compound; symmetry; system; method; remark; result
intermetallic TiAu4; #87; -; r²SCAN; -; "elastic modulus c11 202 GPa; elastic modulus c12 126 GPa; elastic modulus c13 144 GPa; elastic modulus c33 189 GPa; elastic modulus c44 65.7 GPa; elastic modulus c66 46.7 GPa"
intermetallic Nb3Ru6MnFe2; #71; -; GGA-PBEsol; -; "spin polarisation near the Fermi level 1.40 %; Hill shear modulus 98.21 GPa; Hill-averaged Young's modulus 259.6 GPa; largest normal-mode wavenumber at the simulation cell's Brillouin-zone center 254.7 cm-1; maximum spin magnetic moment on a single atom 3.455 μ_B; mixing energy relative to NbRu2Fe and NbRu2Mn in the Fm-3m structure 1.396 meV per atom"
In2AlAs3 (indium aluminum arsenide); #44; -; GGA-PBEsol; -; "softest optical mode frequency at q = 0 (negative if unstable) 52.42 cm-1; mean phonon thermal conductivity κph at a temperature of 300 K 15.22 W m⁻¹ K⁻¹; mean phonon thermal conductivity κph at 300 K, excluding phonon-isotope scattering 15.23 W m⁻¹ K⁻¹"
Nowotny–Juza LiZnAs; -; -; HSE06+SOC; -; undoped electrical conductivity over relaxation time at 900 K 0.00061 ×10¹⁸ per Ω m s
intermetallic PuIrIn5; #123; -; r²SCAN; -; total magnetic moment per atom 0.00 Bohr magnetons per atom
tetragonal CuGaTe2(103) covered by H-phase Ti2AlN(0001); -; -; r2SCAN+rVV10; this method failed a lab check: work of separation; ideal work of separation 2.95 J m⁻²
C4H9ClO2S; P21/c; -; r2SCAN+rVV10; -; "∂Eg/∂p -52.1 meV/GPa; calculated volume deformation potential of the band gap aV 0.65 eV; calculated slope of the minimum direct gap vs. ln(V/V0) 0.63 eV; bulk modulus −V(∂P/∂V) 12.4 GPa"
BaCu3Si (barium copper silicide); #129; -; r2SCAN+SOC; -; density of states within about 0.4 eV of the Fermi energy 0.469 states/eV per atom
Ti3ICl7; Cm; -; r2SCAN+U+rVV10; -; "E_hull 21 meV per atom; volumetric mass density 3.03 g/cm3; formation energy with SOC -1.754 eV per atom"
ZnCrF6; R-3; -; GW (G0W0 from r2SCAN); -; "VBM splitting between the two spin channels 2.06 eV; magnitude of the conduction-band-edge exchange splitting 1.34 eV; quasiparticle renormalization factor Z at the VBM 0.70; QP renormalization factor Z_CBM 0.69"
intermetallic MgNbNiIr; #216; -; r²SCAN; -; "interband ε2 at 3 eV 23; interband ε2 at 5 eV 9.1"
HfZrO4 (hafnium zirconium oxide); #7; W substitutional on Hf next to a Sc substitutional on Hf, ordered alloy structure; PBE0; "some electrons of Sc_Hf–W_Hf(-4) may be the host's own; some electrons of W_Hf(-3) may be the host's own"; binding energy of the complex (isolated defects minus complex) for (Sc_{Hf}–W_{Hf})′′′′ from Sc_{Hf}′ + W_{Hf}′′′ -0.29 eV